Simulation summary

r2SCAN+rVV10 run on Au2SbTe2 in P-3m1 finished: elastic constant (C11) = 51.5 GPa, elastic constant (C12) = 17.1 GPa, elastic constant (C13) = 40.3 GPa, elastic constant (C33) = 71.5 GPa, elastic constant (C44) = 4.8 GPa, elastic constant (C14) = -6.3 GPa
r2SCAN run on tetragonal Au2SrSi2 in I4/mmm finished: elastic constant (C11) = 99.2 GPa, elastic constant (C12) = 68.1 GPa, elastic constant (C13) = 69.1 GPa, elastic constant (C33) = 117 GPa, elastic constant (C44) = 24.5 GPa, elastic constant (C66) = 17.6 GPa
r2SCAN run on tetragonal Mg4Ba5Si4 in I4/m (remark: elastically unstable) finished: elastic constant (C11) = 24.1 GPa, elastic constant (C12) = 53.2 GPa, elastic constant (C13) = 18.1 GPa, elastic constant (C33) = 73.5 GPa, elastic constant (C44) = 28.3 GPa, elastic constant (C66) = 28.7 GPa
r2SCAN run on cubic IrFe4Nb in F-43m finished: elastic constant (C11) = 297 GPa, elastic constant (C12) = 154 GPa, elastic constant (C44) = 112 GPa